DFT results

crystal	space group	system	theory	result
rhombohedral Cu1 F6 Rh1	R-3, #148	-	r2SCAN	mean on-site force constant Φ$_{ii}$ of Cu 272 N/m; mean on-site force constant Φ$_{ii}$ of Rh 624 N/m; mean on-site force constant Φ$_{ii}$ of F 144 N/m
orthorhombic Ca7 Ga3 N2	Cmmm, #65	-	r2SCAN	absorptive part of the interband relative permittivity at 3 eV 12; absorptive part of the interband relative permittivity at 5 eV 4.9
TiCo2Zn	P4/mmm	-	r2SCAN	Fermi-level density of states 0.27 per eV per atom
triclinic C$_{16}$H$_{14}$O$_{10}$	P-1, #2	-	r2SCAN+rVV10	average C Bader charge 0.41 e; average H Bader charge 0.41 e; average O Bader charge -1.24 e
GaGeAsS	P3m1	at 300 K	r2SCAN+rVV10	median group velocity of heat-carrying phonons along the direction of lowest thermal conductivity 1.1 km s⁻¹; median relaxation time τ of the heat carriers in the most thermally resistive direction 97 ps
1T-palladium diselenide	-	-	LDA	average DOS within approximately ±0.2 eV of the Fermi level 0.410 states/eV per atom; Fermi-surface average of v$_F$ 5.893 10⁵ m/s
monoclinic strontium acetylide (SrC$_2$)	C2/m, #12	-	r2SCAN	average Sr Bader charge 1.59 e; average C Bader charge -0.80 e
Ba3Zr2S7	P42/mnm	-	SCAN	enthalpy of formation -2.20 eV per atom
monoclinic Co2 Ni1 Te4	C2/m, #12	-	r2SCAN	average volume per atom 20.1 Å3/atom
tetragonal Se3 Sr2	I4$_1$md, #109	at 1 GPa	PET-OMat-S (machine-learned potential)	lowest Γ-point phonon frequency excluding acoustic modes (imaginary reported as negative) 26.62 1/cm
monoclinic Br7 S1 Ta3	Cm, #8	selenium dopant on a bromine site (SeBr), site 4b at 0.18 0.25 0.27, in the growth that favours it most	r2SCAN+rVV10 with HSE06 band edges	formation energy E$_f$ of the defect with charge +1 for a Fermi level at the top of the valence band 0.32 eV; formation energy E$_f$ of the defect with charge 0 for a Fermi level at the top of the valence band 0.35 eV; formation energy E$_f$ of the defect with charge -1 for a Fermi level at the top of the valence band 1.28 eV
Mn2Ni9Al	P4/mmm	-	r2SCAN	Mn 3d electron count per atom (filled states) 5.7; centroid of the occupied Mn 3d PDOS (E$_F$ = 0) -2.57 eV; Ni 3d electron count per atom (filled states) 8.8; centroid of the occupied Ni 3d PDOS (E$_F$ = 0) -2.12 eV; Al 3p electron count per atom (filled states) 2.5; centroid of the occupied Al 3p PDOS (E$_F$ = 0) -4.30 eV
monoclinic S1 Ti4	P2/c, #13	-	r2SCAN	average volume per atom 17.2 Å3/atom
monoclinic Ca3 Ga3 Ru1	C2/m, #12	-	r2SCAN	real permittivity ε′ at 633 nm -1.7; Im(ε) at 633 nm 15
CaGeO3 perovskite	Pnma	holes	r2SCAN with spin–orbit coupling	thermoelectric power (TEP) at 600 K with doping of 1e+18 per cubic centimetre 784 uV/K; thermoelectric power (TEP) at 600 K with doping of 1e+19 per cubic centimetre 586 uV/K; thermoelectric power (TEP) at 600 K with doping of 1e+20 per cubic centimetre 389 uV/K; thermoelectric power (TEP) at 600 K with doping of 1e+21 per cubic centimetre 204 uV/K
monoclinic Br1 Cl1 Hg2 P1	C2/m, #12	fluorine dopant on a chlorine site (FCl)	r2SCAN+rVV10 with HSE06 band edges	transition level (0/2-) above E$_v$ 1.98 eV; transition level (0/2-) below E$_c$ 0.15 eV